Simulation summary

Pt3Sb (I4/mmm), 121Sb Mössbauer spectrum
functional: r2SCAN
Sb isomer shift δ (vs. InSb): 0.15 mm/s
eQV_zz(Sb): -1.75 mm/s
Sb-site V_zz: 3.99 ×10²¹ V/m²
electric field gradient asymmetry η at the antimony nucleus: 0.00

PdIn₆Sb₂ (#189), 121Sb Mössbauer spectrum
functional: r2SCAN+rVV10
Sb isomer shift δ (vs. InSb): -1.87 mm/s
eQV_zz(Sb): 3.82 mm/s
Sb-site V_zz: -8.72 ×10²¹ V/m²
electric field gradient asymmetry η at the antimony nucleus: 0.00

Pd₂GeSb (#26), 121Sb Mössbauer spectrum
functional: r2SCAN
Sb isomer shift δ (vs. InSb): -0.36 mm/s
eQV_zz(Sb): -4.15 mm/s
Sb-site V_zz: 9.47 ×10²¹ V/m²
electric field gradient asymmetry η at the antimony nucleus: 0.72

Ni₄InSb₁₂ (#204), 121Sb Mössbauer spectrum
functional: r2SCAN
Sb isomer shift δ (vs. InSb): -1.83 mm/s
eQV_zz(Sb): 4.51 mm/s
Sb-site V_zz: -10.3 ×10²¹ V/m²
electric field gradient asymmetry η at the antimony nucleus: 0.72

KSnSb (#186), 121Sb Mössbauer spectrum
functional: r2SCAN+rVV10
Sb isomer shift δ (vs. InSb): -0.20 mm/s
eQV_zz(Sb): 5.71 mm/s
Sb-site V_zz: -13.0 ×10²¹ V/m²
electric field gradient asymmetry η at the antimony nucleus: 0.00

RbInSb (#12), 121Sb Mössbauer spectrum
functional: r2SCAN+rVV10
Sb isomer shift δ (vs. InSb): 0.10 mm/s
eQV_zz(Sb): 4.59 mm/s
Sb-site V_zz: -10.5 ×10²¹ V/m²
electric field gradient asymmetry η at the antimony nucleus: 0.05

Ni3Mn2Sb(PO4)6 (P1), 121Sb Mössbauer spectrum
functional: r2SCAN
Sb isomer shift δ (vs. InSb): 9.16 mm/s
eQV_zz(Sb): 2.44 mm/s
Sb-site V_zz: -5.56 ×10²¹ V/m²
electric field gradient asymmetry η at the antimony nucleus: 0.42

C12H18F12FeN6Sb2 (R-3), 121Sb Mössbauer spectrum
functional: r2SCAN+rVV10
Sb isomer shift δ (vs. InSb): 9.94 mm/s
eQV_zz(Sb): 0.12 mm/s
Sb-site V_zz: -0.28 ×10²¹ V/m²
electric field gradient asymmetry η at the antimony nucleus: 0.00